Simulation summary

| Formula | Symmetry | System | Theory | Remark | Result | experiment |
|---|---|---|---|---|---|---|
| orthorhombic LaPd2Au3 | Imm2, #44 | - | HSE06 | - | calculated band-gap energy 0.00 eV | - |
| melt-quenched amorphous Fe–W–B (67 at.% Fe, 12 at.% W and 21 at.% B) | - | - | r²SCAN | a learned potential made the glass | harmonic cV at 100 K 0.183 J g⁻¹ K⁻¹; harmonic cV at 150 K 0.254 J g⁻¹ K⁻¹; harmonic cV at 200 K 0.298 J g⁻¹ K⁻¹; harmonic cV at 250 K 0.326 J g⁻¹ K⁻¹; harmonic cV at 300 K 0.344 J g⁻¹ K⁻¹; harmonic cV at 400 K 0.365 J g⁻¹ K⁻¹ | - |
| monoclinic La3Co4Ni2 | C2/m, #12 | - | r²SCAN | - | stiffness coefficient c11 113 GPa; stiffness coefficient c12 66.8 GPa; stiffness coefficient c13 66.8 GPa; stiffness coefficient c22 137 GPa; stiffness coefficient c23 70.5 GPa; stiffness coefficient c33 118 GPa | - |
| orthorhombic La4PdSi3 | Pmm2, #25 | - | r²SCAN | - | La 5d PDOS at EF (states/eV/La atom) 0.70; La 4f PDOS at EF (states/eV/La atom) 0.081; Pd 4d PDOS at EF (states/eV/Pd atom) 0.18; Si 3p PDOS at EF (states/eV/Si atom) 0.30 | - |
| tetragonal ordered Mg0.75Zn0.25S | I-42m, #121 | - | r²SCAN | - | total magnetic moment per atom 0.00 μ_B/atom | - |
| monoclinic La2O2(SeO4) | C2/c, #15 | - | r²SCAN | - | highest polar LO phonon frequency 915 cm-1 | - |
| film of cubic YNiBi(100) on tetragonal tin dioxide (110), fit 2 | - | - | r²SCAN+rVV10 | - | interfacial work of separation 1.97 J m-2; minimum distance across the interface d_min 2.17 Å; interface dipole potential step ΔV -2.01 eV | - |
| hexagonal WSeS | P-6m2, #187 | interstitial H, at the allowed chemical potentials that minimize its formation energy | r²SCAN+rVV10 with HSE06 band edges | - | E_f(q = +1, EF = E_VBM) 0.79 eV; E_f(q = 0, EF = E_VBM) 1.91 eV; E_f(q = -1, EF = E_VBM) 3.83 eV | - |
| hexagonal MnSe | P6_3mc, #186 | (10-10) surface | r²SCAN | - | valence band maximum below the vacuum level 5.64 eV | - |
| cubic Mg7Au | Fm-3m, #225 | - | r²SCAN | - | imaginary part of the interband dielectric function at 0.5 eV 98; imaginary part of the interband dielectric function at 0.75 eV 93; imaginary part of the interband dielectric function at 1 eV 39; imaginary part of the interband dielectric function at 1.25 eV 31; imaginary part of the interband dielectric function at 1.5 eV 25; imaginary part of the interband dielectric function at 2 eV 11 | - |
| triclinic Pd2AsO4 | P-1, #2 | - | r²SCAN | - | total magnetic moment per atom 0.06 μ_B/atom | - |
| cubic Au | Fm-3m, #225 | - | BLYP | - | a-axis lattice constant 4.268 Å | a = 4.07 Å (face-centered cubic, 293 K, printed as angstrom, possibly old kX scale) |
| monoclinic K4NiPdSe4 | C2/m, #12 | - | LDA | doubtful: it includes the strain energy of another functional's geometry | formation energy -0.87 eV/atom | - |
| tetragonal UNi2Ru | P4/mmm, #123 | - | r²SCAN | - | ⟨q_Bader⟩(U) 1.15 e; ⟨q_Bader⟩(Ni) -0.30 e; ⟨q_Bader⟩(Ru) -0.54 e | - |
| rhombohedral In4NP3 | R3m, #160 | (0001) biaxial strain, ε∥ = +3%, ε⊥ = 0 | HSE06 | - | ΔE vs. the undeformed cell 21.53 meV/atom; direction-averaged in-plane stress σip (positive for tension) 4.687 GPa | - |
| film of cubic LaCd(100) on tetragonal strontium orthotitanate (001) | - | - | r²SCAN+rVV10 | - | minimum distance across the interface d_min 2.29 Å; interface dipole potential step ΔV 1.71 eV | - |
| hexagonal ordered Si0.5Ge0.5 | P-6m2, #187 | sheared by +2.4% between the [0001] and [11-20] axes | r²SCAN | - | lowest optical-branch frequency at the BZ center (negative for an imaginary mode) 66.81 cm-1 | - |
| Sc4HfN4 | R-3m | (10-14) surface | r²SCAN | - | surface energy 1.87 J m-2 | - |
| SrIn2Cl4 | C2/m | - | r²SCAN+rVV10 | - | electric field gradient Vzz at Sr 2.22 ×10²¹ V/m²; η of the EFG at Sr 0.53; unsigned quadrupole coupling constant (QCC) of Sr 16.4 MHz; max. NQR freq. (Sr) 2.67 MHz; electric field gradient Vzz at In -4.46 ×10²¹ V/m²; η of the EFG at In 0.59 | - |
| mullite-type Bi2Al4O9 | - | Cd replacing Al (6-fold site), 1/8 substitution | HLE16 | doubtful | M_tot per cell 1.001 Bohr magnetons | - |
| orthorhombic NaAc4AuO8 | Cmmm, #65 | - | r²SCAN | - | electric field gradient Vzz at Na 3.58 ×10²¹ V/m²; η of the EFG at Na 0.01; unsigned quadrupole coupling constant (QCC) of Na 9.01 MHz; max. NQR freq. (Na) 4.50 MHz | - |
| orthorhombic GeS2 | Pnnm, #58 | - | PET-MAD-S 1.6 (machine-learned potential) | - | lowest optical-branch frequency at the BZ center (negative for an imaginary mode) -121.2 cm-1 | - |
| Na2Ni(SeO4)2 | P-1 | - | r²SCAN+U | - | θCW -0.53 K | - |
| rock-salt KCl | - | - | GGA-PBEsol | - | polycrystalline Poisson's ratio ν (Hill average) 0.273; longitudinal sound speed in the polycrystalline material 3.964 km s⁻¹; transverse wave speed cT in a polycrystalline solid 2.217 km s⁻¹; θD from elastic constants 235.2 K | Poisson's ratio = 0.278 (rock salt, 295 K, Hill average from single-crystal elastic constants, ultrasonic pulse), longitudinal speed of sound = 3.915 km/s (NaCl structure, polycrystal, derived from elastic constants and density, VRH average), transverse speed of sound = 2.19 km/s (isotropic average), Debye temperature = 230 K (approximate) |
| sursassite (Mn2Al3Si3O11(OH)3) | - | - | r²SCAN0 | - | G (polycrystalline average) 89.1 GPa; effective isotropic Young modulus Y 223 GPa; isotropic transverse contraction ratio 0.254; C11 243 GPa; C12 97.9 GPa; C13 89.8 GPa | - |
| Na3BiO4 | P2/c | (010) surface, 13.4 Å film | GGA-PBEsol | - | conduction band minimum below the vacuum level 3.71 eV | - |
| ordered Hf0.5Zr0.5O2 | I4_1/a, #88 | calculated at 300 K | r²SCAN | - | phononic part of the thermal conductivity for heat flow along the crystallographic a axis 3.5 W m-1 K-1; lattice thermal conductivity along the b axis 3.5 W m-1 K-1; lattice thermal conductivity along [001] 2.9 W m-1 K-1 | - |
| PrVO4 | P21/c | - | r²SCAN | 4f levels left out | E_hull 22 meV/atom; theoretical density 5.20 g/cm³ | PrVO4 (I41/amd): density = 4820 kg/m³ |
| triclinic RbSb2(PO4)(SO4)2 | P-1, #2 | - | r²SCAN | - | stiffness coefficient c11 90.1 GPa; stiffness coefficient c12 15.3 GPa; stiffness coefficient c13 21.8 GPa; stiffness coefficient c22 40.7 GPa; stiffness coefficient c23 15.0 GPa; stiffness coefficient c33 42.1 GPa | - |
| Pt3In2Si | Cmcm | - | r²SCAN | - | resistivity–mean free path product along the worst axis 22.5 ×10⁻¹⁶ Ω m² | - |
| hexagonal ordered LaAgGe0.5Si0.5 | P-6m2, #187 | - | r²SCAN | - | bulk modulus B0 78 GPa | - |
| triclinic KIn2TaCl8 | P-1, #2 | - | r²SCAN+rVV10 | - | average volume per atom 29.1 Å3/atom | - |